| compound | symmetry | system | theory | result |
|---|---|---|---|---|
| Rb2VSe2S | C2/m | - | r²SCAN+rVV10 | net spin moment 0.0 μB per atom |
| gadolinium scandium oxide(10-11) slab | P6_3/mmc, No. 194 | terminated by half a layer of Gd over 2 O | r2SCAN | onset of empty surface states below the bulk CB edge 0.34 eV; average surface stress (fxx + fyy)/2 (positive in tension) 0.7 N/m |
| PdCu5Zn6 | Cmmm, No. 65 | - | r2SCAN | average volume of palladium atoms by Bader partitioning 16.8 Å³; average volume of copper atoms by Bader partitioning 12.7 Å³; average volume of zinc atoms by Bader partitioning 12.1 Å³ |
| CrV2O7 | C2/c, No. 15 | double counting: following, bands: r2scan, kelvin: 600 | r²SCAN+DMFT at 600 K, paramagnetic | Eg (DMFT, paramagnetic) 0.0 eV; local magnetic moment at long times in dynamical mean-field theory 1.96 μB; instantaneous local moment from dynamical mean-field theory 2.34 μB |
| PtPd7 | Cmmm, No. 65 | under uniaxial strain of +3% in the [001] direction, other dimensions fixed | r2SCAN | avg. NN distance rNN 2.756 Å; d_min(Pd–first shell) 2.750 Å; distance from palladium to the furthest atom in its first coordination sphere 2.818 Å |
| Zr2Ni2AlBi | I-42d, No. 122 | valence-band holes | HSE06 with spin–orbit coupling | absolute Seebeck coefficient S(T = 900 K) at doping level N = 1e+18 cm⁻³ -249 μV/K; absolute Seebeck coefficient S(T = 900 K) at doping level N = 1e+19 cm⁻³ 85 μV/K; absolute Seebeck coefficient S(T = 900 K) at doping level N = 1e+20 cm⁻³ 394 μV/K; absolute Seebeck coefficient S(T = 900 K) at doping level N = 1e+21 cm⁻³ 213 μV/K |
| Sr2Ir2Ge2B | C2/m | - | r2SCAN | Fermi-level density of states 0.29 per eV per atom |
| WPt6Au | P4/mmm, No. 123 | - | r2SCAN | E_form -0.2 eV/atom |